[isotropic Eliashberg theory in PBEsol] LaLiMg₂ [No. 216]: superconducting critical temperature Tc from the isotropic Eliashberg equations = 0.0 K
[Eliashberg theory (on r²SCAN's linear response, with PBEsol's spin-orbit correction)] HfSeTa [No. 129], spin-orbit: if heavy: superconducting critical temperature Tc from the isotropic Eliashberg equations = 5.0 K, anisotropic Migdal–Eliashberg critical temperature Tc (r²SCAN, SOC-corrected where applicable) = 5.7 K, λe-ph = 0.76, r2SCAN logarithmically averaged phonon energy ħω_log, with the spin-orbit coupling correction if any = 13.9 meV, r2SCAN electronic specific heat coefficient γ, including any spin-orbit correction = 9.85 mJ/(mol K²), r2SCAN London penetration depth λL in the clean limit, including any SOC correction = 80 nm